DFT-r2SCAN gives calcium scandium germanate garnet (Ca3Sc2Ge3O12) a vibrational entropy (50 K) of 12 J/(mol K), a vibrational entropy (100 K) of 68 J/(mol K), a vibrational entropy (200 K) of 216 J/(mol K), a vibrational entropy (298 K) of 350 J/(mol K), a vibrational entropy (600 K) of 646 J/(mol K) and a vibrational entropy (1000 K) of 886 J/(mol K).

r2SCAN+rVV10 predicts that ZnGa2Te3S [P1] has a vibrational entropy (50 K) of 41.3 J/(mol K), a vibrational entropy (100 K) of 105.0 J/(mol K), a vibrational entropy (200 K) of 201.6 J/(mol K), a vibrational entropy (298 K) of 265.3 J/(mol K), a vibrational entropy (600 K) of 384.3 J/(mol K) and a vibrational entropy (1000 K) of 472.5 J/(mol K).

DFT-r2SCAN gives Bi3Ru3O11 [Pn-3] a vibrational entropy (50 K) of 44 J/(mol K), a vibrational entropy (100 K) of 114 J/(mol K), a vibrational entropy (200 K) of 253 J/(mol K), a vibrational entropy (298 K) of 374 J/(mol K), a vibrational entropy (600 K) of 631 J/(mol K) and a vibrational entropy (1000 K) of 838 J/(mol K).

DFT-r2SCAN gives GdZnSn2 [P4/nmm] a vibrational entropy (50 K) of 32.4 J/(mol K), a vibrational entropy (100 K) of 79.2 J/(mol K), a vibrational entropy (200 K) of 141.2 J/(mol K), a vibrational entropy (298 K) of 179.6 J/(mol K), a vibrational entropy (600 K) of 248.4 J/(mol K) and a vibrational entropy (1000 K) of 299.2 J/(mol K).

r2SCAN+rVV10 predicts that AgAlCl5 [C2/c] has a vibrational entropy (50 K) of 44.8 J/(mol K), a vibrational entropy (100 K) of 105.7 J/(mol K), a vibrational entropy (200 K) of 194.6 J/(mol K), a vibrational entropy (298 K) of 255.5 J/(mol K), a vibrational entropy (600 K) of 371.0 J/(mol K) and a vibrational entropy (1000 K) of 458.5 J/(mol K).

r2SCAN+U predicts that Mn2VO6 [P42/mnm] has a vibrational entropy (50 K) of 1.8 J/(mol K), a vibrational entropy (100 K) of 17.1 J/(mol K), a vibrational entropy (200 K) of 70.2 J/(mol K), a vibrational entropy (298 K) of 125.1 J/(mol K), a vibrational entropy (600 K) of 254.7 J/(mol K) and a vibrational entropy (1000 K) of 362.7 J/(mol K).

DFT-r2SCAN predicts that half-Heusler DyNiBi has a vibrational entropy (50 K) of 15.3 J/(mol K), a vibrational entropy (100 K) of 46.5 J/(mol K), a vibrational entropy (200 K) of 91.5 J/(mol K), a vibrational entropy (298 K) of 120.0 J/(mol K), a vibrational entropy (600 K) of 171.3 J/(mol K) and a vibrational entropy (1000 K) of 209.4 J/(mol K).

r2SCAN+rVV10 predicts that Y2Cl3 (yttrium sesquichloride) [C2/m] has a vibrational entropy (50 K) of 15.0 J/(mol K), a vibrational entropy (100 K) of 53.0 J/(mol K), a vibrational entropy (200 K) of 119.5 J/(mol K), a vibrational entropy (298 K) of 165.0 J/(mol K), a vibrational entropy (600 K) of 249.5 J/(mol K) and a vibrational entropy (1000 K) of 312.5 J/(mol K).

DFT-r2SCAN gives ZnCN2 (zinc cyanamide) [R-3m] a vibrational entropy (50 K) of 4.4 J/(mol K), a vibrational entropy (100 K) of 18.8 J/(mol K), a vibrational entropy (200 K) of 49.6 J/(mol K), a vibrational entropy (298 K) of 74.4 J/(mol K), a vibrational entropy (600 K) of 127.2 J/(mol K) and a vibrational entropy (1000 K) of 172.4 J/(mol K).

r2SCAN+rVV10 predicts that VSe5 [Cmcm] has a vibrational entropy (50 K) of 27.6 J/(mol K), a vibrational entropy (100 K) of 78.6 J/(mol K), a vibrational entropy (200 K) of 159.6 J/(mol K), a vibrational entropy (298 K) of 213.6 J/(mol K), a vibrational entropy (600 K) of 315.0 J/(mol K) and a vibrational entropy (1000 K) of 390.6 J/(mol K).

DFT-r2SCAN predicts that high-pressure cubic palladium(II) fluoride (PdF2) has a vibrational entropy (50 K) of 5.4 J/(mol K), a vibrational entropy (100 K) of 21.0 J/(mol K), a vibrational entropy (200 K) of 52.8 J/(mol K), a vibrational entropy (298 K) of 77.4 J/(mol K), a vibrational entropy (600 K) of 126.0 J/(mol K) and a vibrational entropy (1000 K) of 163.5 J/(mol K).

DFT-r2SCAN gives KAgCO3 [Ibca] a vibrational entropy (50 K) of 18.6 J/(mol K), a vibrational entropy (100 K) of 52.8 J/(mol K), a vibrational entropy (200 K) of 108.0 J/(mol K), a vibrational entropy (298 K) of 147.0 J/(mol K), a vibrational entropy (600 K) of 229.2 J/(mol K) and a vibrational entropy (1000 K) of 298.2 J/(mol K).

DFT-r2SCAN predicts that SrGaF5 [C2/c] has a vibrational entropy (50 K) of 20.3 J/(mol K), a vibrational entropy (100 K) of 58.8 J/(mol K), a vibrational entropy (200 K) of 130.9 J/(mol K), a vibrational entropy (298 K) of 186.9 J/(mol K), a vibrational entropy (600 K) of 298.2 J/(mol K) and a vibrational entropy (1000 K) of 385.0 J/(mol K).

r2SCAN+U gives TaMo2O8 [Cm] a vibrational entropy (50 K) of 24 J/(mol K), a vibrational entropy (100 K) of 70 J/(mol K), a vibrational entropy (200 K) of 163 J/(mol K), a vibrational entropy (298 K) of 236 J/(mol K), a vibrational entropy (600 K) of 397 J/(mol K) and a vibrational entropy (1000 K) of 528 J/(mol K).

r2SCAN+U predicts that Cr3B7O13Cl [F-43c] has a vibrational entropy (50 K) of 17 J/(mol K), a vibrational entropy (100 K) of 62 J/(mol K), a vibrational entropy (200 K) of 170 J/(mol K), a vibrational entropy (298 K) of 278 J/(mol K), a vibrational entropy (600 K) of 566 J/(mol K) and a vibrational entropy (1000 K) of 833 J/(mol K).

DFT-r2SCAN predicts that NbCrSi [P-62m] has a vibrational entropy (50 K) of 3.0 J/(mol K), a vibrational entropy (100 K) of 16.2 J/(mol K), a vibrational entropy (200 K) of 47.1 J/(mol K), a vibrational entropy (298 K) of 71.4 J/(mol K), a vibrational entropy (600 K) of 120.0 J/(mol K) and a vibrational entropy (1000 K) of 157.2 J/(mol K).